DFT results

CoMg14CuO16 (Pmmm) | r2SCAN+U | m*_DOS (electrons): 3.3 m₀ | effective density of states in the conduction band at room temperature: 1.5e+20 per cm³ | energy offset of the next same-spin conduction band: 1.68 eV | hole effective mass m_p*: 5.1 m₀ | valence band DOS mass: 5.2 m₀ | valence band effective density of states N_v at room temperature: 3e+20 per cm³